Simulation summary

We ran GGA-PBEsol on LiNbFeSn (No. 216) and found that its ε<sub>s</sub> is 53.6.
When LiGe<sub>2</sub>H<sub>3</sub>O<sub>5</sub> (No. 1) is calculated with r²SCAN, the ε<sub>s</sub> is 7.4.
When Na2LaYSe4 (P2/m) is calculated with r²SCAN, the ε<sub>s</sub> is 13.7.
We ran r²SCAN+U+rVV10 and HSE06 on MgCr<sub>2</sub>F<sub>12</sub> (No. 2) and found that its ε<sub>s</sub> is 5.3.
When SiGe<sub>3</sub>O<sub>8</sub> (No. 1) is calculated with r²SCAN, the ε<sub>s</sub> is 4.6.
When Ca<sub>2</sub>TaMoO<sub>6</sub> (No. 12) is calculated with r²SCAN+U and HSE06, the ε<sub>s</sub> is 24.1.
We ran r²SCAN and r²SCAN+rVV10 on BiInTe (Pnma) and found that its ε<sub>s</sub> is 18.3.
We ran r²SCAN on Zn<sub>2</sub>SnS<sub>4</sub> (No. 82) (on the lattice of Zn2SnSe4) and found that its ε<sub>s</sub> is 9.6.
When YZr<sub>4</sub>O<sub>9</sub> (No. 1) is calculated with r²SCAN and PBEsol+U, the ε<sub>s</sub> is 26.0.
We ran r²SCAN on zinc fluorosilicate (No. 148) and found that its ε<sub>s</sub> is 5.6.
We ran r²SCAN on SrZrTeO<sub>6</sub> (No. 163) and found that its ε<sub>s</sub> is 11.2.
We ran r²SCAN on Ba<sub>8</sub>CaB<sub>6</sub>N<sub>12</sub> (No. 221) (remark: has imaginary modes) and found that its ε<sub>s</sub> is 18.5.
When rutile MgF2 (P42/mnm) is calculated with r²SCAN, the ε<sub>s</sub> is 5.1. Measurements on it find a static permittivity of 5.5.
We ran r²SCAN0 on indium(I) iodide (No. 63) and found that its ε<sub>s</sub> is 48.0. In experiments on InI (Cmcm), the static permittivity is 25.7.
When Si<sub>7</sub>Ge<sub>5</sub>P<sub>16</sub> (No. 1) is calculated with r²SCAN (remark: doubtful), the ε<sub>s</sub> is 15.3.
We ran HSE on Li<sub>3</sub>LaTi<sub>2</sub>Nb<sub>2</sub>O<sub>12</sub> (No. 146) and found that its ε<sub>s</sub> is 164.6.
When KScIn<sub>2</sub>Br<sub>6</sub> (No. 146) is calculated with GGA-PBEsol, the ε<sub>s</sub> is 11.8.
When LaSe2F (P-1) is calculated with r²SCAN, the ε<sub>s</sub> is 12.3.
We ran r²SCANh on bismuth(III) oxide (No. 62) and found that its ε<sub>s</sub> is 90.1. Experiment gives Bi2O3 (P21/c) a static permittivity of 18.2 (298 K, at 2 MHz).
We ran r²SCAN on BaBAsO<sub>5</sub> (No. 152) and found that its ε<sub>s</sub> is 8.6.
We ran PBEsol+U on SrRh2O6 (P-31m) and found that its ε<sub>s</sub> is 26.5.
When Sr<sub>3</sub>CrSbO<sub>7</sub> (No. 107) is calculated with r²SCAN+U and HSE06, the ε<sub>s</sub> is 15.8.
When Sr<sub>6</sub>Al<sub>4</sub>As<sub>5</sub>P<sub>3</sub> (No. 1) is calculated with r²SCAN, the ε<sub>s</sub> is 15.3.
We ran r²SCAN on HP2-silicon disulfide (No. 14) and found that its ε<sub>s</sub> is 6.1.